First-principles data

We ran MACE-MPA-0 (machine-learned potential) on tetragonal AlSb (space group P4/mmm) and found that its cell volume (Z = 1) is 44.56 Å³. We ran PET-MAD-S 1.6 (machine-learned potential) on orthorhombic AgCuSn2 (space group Pmm2) and found that its cell volume (4 atoms) is 84.93 Å³ and its volume per atom is 21.23 Å³. We ran HSEsol on K16Bi7InCl40 (space group Cm) and found that its cell volume is 3432 Å³ and its number of atoms in the cell is 128. When tetragonal Sn2N (space group I4_1/amd) is calculated with MACE-MPA-0 (machine-learned potential) (remark: doubtful: it relaxed to a cell whose proportions differ from the given one's by over 8%), the cell volume is 231.8 Å³ and the number of atoms in the cell is 12. We ran r2SCAN meta-GGA on tetragonal PdIrO4 (space group I4_1md) and found that its cell volume (Z = 4) is 258.0 Å³. We ran r2SCAN meta-GGA on orthorhombic GaHf2O4 (space group Imm2) and found that its cell volume is 1865 Å³ and its number of formula units Z is 22. We ran r2SCAN+U on monoclinic Na2CuZnF6 (space group P2_1/c) and found that its cell volume (Z = 2) is 230.4 Å³. We ran r2SCAN meta-GGA on monoclinic Sc8FeGa2 (space group C2/m) and found that its cell volume is 455.2 Å³ and its number of formula units Z is 2. When orthorhombic Cs2CuCl4 (space group Pnma) is calculated with r2SCAN+U+rVV10, the cell volume is 885.1 Å³, the number of formula units Z is 4 and the volume per atom is 31.61 Å³. When tetragonal KBa4Fe10As10 (space group I4/m) is calculated with DFT (PBE), the cell volume is 1011 Å³, the number of formula units Z is 2 and the volume per atom is 20.22 Å³. We ran DFT-LDA on Ga3Al3P2Sb4 (space group P3m1) and found that its cell volume (Z = 1) is 305.7 Å³ and its volume per atom is 25.47 Å³. When monoclinic ordered CdBiO2Br0.5Cl0.5 (space group Pm) is calculated with MACE-MPA-0+D3(BJ) (machine-learned potential), the cell volume is 196.2 Å³ and the number of atoms in the cell is 10. When trigonal Tl2BiAsSnS6 (space group P3) is calculated with DFT-LDA, the cell volume (11 atoms) is 275.2 Å³. We ran DFT (PBE) on TaNbN2 (space group P-3m1) and found that its cell volume (4 atoms) is 43.71 Å³. We ran HSE06 hybrid DFT on α-CdSO4 (space group Pmn21) and found that its cell volume (Z = 2) is 151.6 Å³. When D022 ZrAl3 (space group I4/mmm) is calculated with DFT-LDA, the cell volume (Z = 2) is 134.8 Å³. We ran MACE-MPA-0 (machine-learned potential) on orthorhombic Hf3Sc5In (space group Imm2) and found that its cell volume is 412.0 Å³ and its number of atoms in the cell is 18. We ran DFT (PBE) on 2H-GaCuO2 and found that its cell volume is 91.47 Å³ and its number of formula units Z is 2. When tetragonal Ti2ZrCo3 (space group P4/mmm) is calculated with DFT (PBEsol), the cell volume is 80.91 Å³, the number of atoms in the cell is 6 and the volume per atom is 13.49 Å³. We ran SevenNet-0 (machine-learned potential) on dhcp Al (space group P63/mmc) and found that its cell volume (4 atoms) is 65.82 Å³. We ran r2SCAN meta-GGA on MgGeP2 (space group P-4m2) and found that its cell volume is 87.56 Å³ and its number of atoms in the cell is 4. When rhombohedral CoPd (space group R-3m) is calculated with PET-OMat-S (machine-learned potential), the cell volume (hexagonal axes) is 80.17 Å³, the number of atoms in the cell is 6 and the volume per atom is 13.36 Å³. When CdI2-type IrTe2 is calculated with DFT-LDA, the cell volume (Z = 1) is 69.27 Å³. We ran r2SCAN meta-GGA on monoclinic Cs8Zn3BeTi4O16 (space group Pm) and found that its cell volume is 625.9 Å³ and its number of atoms in the cell is 32.